First-principles data

MACE-MPA-0 (a learned potential that was trained on PBE), at its own relaxed structure and not DFT's run on AlB2-type CrB₂ finished: unit cell volume = 22.56 Å³, number of atoms in the cell = 3
r2SCAN+rVV10 run on cubic CuRbTeS₃ in #198 finished: unit cell volume (24 atoms) = 717.8 Å³
PBEsol+D3(BJ) run on orthorhombic BiMg₄Sr₂Sb₃ in #38 finished: unit cell volume (20 atoms) = 546.7 Å³
r²SCAN run on trigonal TiSi₃C₄ in #156 finished: unit cell volume (8 atoms) = 88.02 Å³, volume per atom = 11.00 Å³